FN₅Y₆ (C2/m, #12)
functional: r2SCAN
cell volume V: 352.8 Å³
number of atoms in the cell: 24

AcCu8In7O16 (Cmcm)
functional: HSE06
volume of the unit cell: 1842 Å³
number of atoms in the cell: 128
volume per atom: 14.39 Å³